At the r2SCAN level, Hf1 P1 Ta1 (space group Pnma) shows a dNN(Ta–P) of 2.52 angstrom and a dNN(Hf–P) of 2.69 angstrom. According to r2SCAN, Cr2ZnN (space group R3m) has a dNN(Cr–N) of 2.01 angstrom and a dNN(Cr–Zn) of 2.71 angstrom. According to r2SCAN, Ba2 Si1 Zn1 (space group Amm2) has a dNN(Zn–Si) of 2.58 angstrom, a dNN(Ba–Zn) of 3.38 angstrom and a dNN(Ba–Si) of 3.45 angstrom. At the r2SCAN level, Th(SO4)(TeO3) (space group P21/c) shows a dNN(S–O) of 1.47 angstrom, a dNN(Te–O) of 1.85 angstrom and a dNN(Th–O) of 2.29 angstrom. According to r2SCAN, Mn1 Ni1 Si2 Y1 (space group I-4m2) has a dNN(Mn–Si) of 2.38 angstrom, a dNN(Ni–Si) of 2.38 angstrom and a dNN(Y–Si) of 3.05 angstrom. At the r2SCAN level, Pt1 Y2 Zn2 (space group C2/m) shows a dNN(Pt–Zn) of 2.56 angstrom, a NN Zn–Zn separation of 2.60 angstrom and a dNN(Y–Pt) of 2.94 angstrom. According to r2SCAN+rVV10, Cs3 S6 Tb2 Tm1 (space group C2/m) has a dNN(Tm–S) of 2.73 angstrom, a dNN(Tb–S) of 2.77 angstrom and a dNN(Cs–S) of 3.44 angstrom. According to r2SCAN, Fe2 Mn1 Ni1 (space group I4/mmm) has a NN Fe–Fe separation of 2.49 angstrom and a dNN(Mn–Ni) of 2.49 angstrom. According to r2SCAN+rVV10, Er1 In3 Te6 Y2 (space group C2/m) has a dNN(Er–Te) of 3.06 angstrom, a dNN(Y–Te) of 3.09 angstrom and a dNN(In–Te) of 3.36 angstrom. According to r2SCAN, Cu5 Pt3 (space group C2/m) has a dNN(Pt–Cu) of 2.58 angstrom and a NN Cu–Cu separation of 2.60 angstrom. At the r2SCAN level, La8PdAl2 (space group C2/m) shows a dNN(La–Pd) of 3.07 angstrom, a NN La–La separation of 3.18 angstrom and a dNN(La–Al) of 3.23 angstrom. At the r2SCAN+rVV10 level, Cl6 Er1 In2 Li1 (space group P2_1/c) shows a dNN(Li–Cl) of 2.54 angstrom, a dNN(Er–Cl) of 2.59 angstrom and a dNN(In–Cl) of 3.19 angstrom. According to r2SCAN+U, O3 V1 Zn1 (space group Cmcm) has a dNN(V–O) of 1.65 angstrom and a dNN(Zn–O) of 1.90 angstrom. According to r2SCAN, Ba9 Ga4 (space group I4/m) has a dNN(Ba–Ga) of 3.40 angstrom. At the r2SCAN+U level, B1 Cs1 Fe1 O11 P3 (space group Pnma) shows a dNN(B–O) of 1.45 angstrom, a dNN(P–O) of 1.49 angstrom, a dNN(Fe–O) of 1.97 angstrom and a dNN(Cs–O) of 3.18 angstrom. According to r2SCAN+rVV10, matlockite-type CaIF (space group P4/nmm) has a dNN(Ca–F) of 2.35 angstrom and a dNN(Ca–I) of 3.26 angstrom.